Simulation summary

Within r²SCAN + SOC, electrons in La2Zr2O7 (#12) is found to have a 900 K Seebeck coefficient when doped to 1e+18 carriers per cubic centimeter of -560 uV/K, a 900 K Seebeck coefficient when doped to 1e+19 carriers per cubic centimeter of -363 uV/K, a 900 K Seebeck coefficient when doped to 1e+20 carriers per cubic centimeter of -177 uV/K and a 900 K Seebeck coefficient when doped to 1e+21 carriers per cubic centimeter of -47 uV/K. Within r²SCAN + SOC, holes in SrLa3MgAlO8 (#38) is found to have a 900 K Seebeck coefficient when doped to 1e+18 carriers per cubic centimeter of 823 uV/K, a 900 K Seebeck coefficient when doped to 1e+19 carriers per cubic centimeter of 625 uV/K, a 900 K Seebeck coefficient when doped to 1e+20 carriers per cubic centimeter of 427 uV/K and a 900 K Seebeck coefficient when doped to 1e+21 carriers per cubic centimeter of 233 uV/K. Within r²SCAN + SOC, holes in ordered MgTe0.5S0.5 (#122) is found to have a 900 K Seebeck coefficient when doped to 1e+18 carriers per cubic centimeter of 810 uV/K, a 900 K Seebeck coefficient when doped to 1e+19 carriers per cubic centimeter of 612 uV/K, a 900 K Seebeck coefficient when doped to 1e+20 carriers per cubic centimeter of 414 uV/K and a 900 K Seebeck coefficient when doped to 1e+21 carriers per cubic centimeter of 218 uV/K. Within HSE06 + SOC, holes in Bi3NbO7 (#20) is found to have a 900 K Seebeck coefficient when doped to 1e+18 carriers per cubic centimeter of 787 uV/K, a 900 K Seebeck coefficient when doped to 1e+19 carriers per cubic centimeter of 588 uV/K, a 900 K Seebeck coefficient when doped to 1e+20 carriers per cubic centimeter of 390 uV/K and a 900 K Seebeck coefficient when doped to 1e+21 carriers per cubic centimeter of 192 uV/K.